First-principles data

1. SrBe2N2 (I4/mcm), substrate: SrTiO3(001): r2SCAN+rVV10 epitaxial strain on SrTiO3(001) (best simple match) 1.5 %, lattice mismatch strain on SrTiO3(001) (best symmetry-preserving match) 1.5 %, epitaxial strain on SrTiO3(001) (best simple symmetry-preserving lattice match) 1.5 %, minimal coincident interface area (MCIA) with SrTiO3(001) at 2% tolerance 30 Å²